DFT results

r²SCAN run on Ca2Co2RhIr2B4 [Fmmm] finished: plasma energy = 3.11 eV, rms band velocity at the Fermi level = 3.35 ×10⁵ m/s, ρ_0λ product = 18.5 ×10⁻¹⁶ Ω m², smallest intraband plasma frequency = 2.94 eV, largest principal plasma frequency = 3.26 eV, ρ_0λ along the best axis = 16.3 ×10⁻¹⁶ Ω m²
r²SCAN run on Sr11Au4In9 [Cmmm] finished: plasma energy = 3.11 eV, rms band velocity at the Fermi level = 5.35 ×10⁵ m/s, ρ_0λ product = 30.2 ×10⁻¹⁶ Ω m², smallest intraband plasma frequency = 1.71 eV, largest principal plasma frequency = 4.57 eV, ρ_0λ along the best axis = 15.6 ×10⁻¹⁶ Ω m²
r²SCAN run on monoclinic MgPd8As2 [Cm] finished: plasma energy = 3.48 eV, rms band velocity at the Fermi level = 4.39 ×10⁵ m/s, ρ_0λ product = 18.7 ×10⁻¹⁶ Ω m², smallest intraband plasma frequency = 2.85 eV, largest principal plasma frequency = 4.04 eV, ρ_0λ along the best axis = 14.3 ×10⁻¹⁶ Ω m²
r²SCAN run on trigonal Pt6CuZn10 [P-31m] finished: plasma energy = 5.55 eV, rms band velocity at the Fermi level = 7.49 ×10⁵ m/s, ρ_0λ product = 12.7 ×10⁻¹⁶ Ω m², smallest intraband plasma frequency = 5.40 eV, largest principal plasma frequency = 5.85 eV, ρ_0λ along the best axis = 11.4 ×10⁻¹⁶ Ω m²